{"formula": "ordered Ti2.5Hf0.5Sb", "sg": "P-4m2, no. 115", "xc": "DFT (LDA)", "cell volume (8 atoms) [Å³]": 137.9}
{"formula": "Ni2C", "sg": "P42/mnm", "xc": "MACE-MPA-0 (machine-learned potential)", "unit cell volume (6 atoms) [Å³]": 56.61}
{"formula": "Fe2O3 (iron sesquioxide)", "sg": "Pbcn, no. 60", "xc": "DFT-HSE06", "cell volume V [Å³]": 317.2, "number of atoms in the cell": 20}
{"formula": "Ge2 Pd2 Y1", "sg": "I4/mmm, no. 139", "xc": "DFT-r2SCAN", "unit cell volume [Å³]": 181.9, "number of atoms in the cell": 10}
{"formula": "ScAuTe2", "sg": "R-3m", "xc": "DFT-r2SCAN", "volume of the conventional unit cell (hexagonal axes, 12 atoms) [Å³]": 317.0}
{"formula": "Cu2 O5 Sn1", "sg": "C2/c, no. 15", "xc": "r²SCAN+rVV10", "unit cell volume (Z = 4) [Å³]": 337.9}
{"formula": "O4 Ra2 Si1", "sg": "P-3m1, no. 164", "xc": "DFT-r2SCAN", "volume of the unit cell (14 atoms) [Å³]": 256.6, "volume per atom [Å³]": 18.33}
{"formula": "CsCl-type SmCd", "xc": "DFT-r2SCAN", "volume of the conventional unit cell [Å³]": 58.34, "number of atoms in the cell": 2}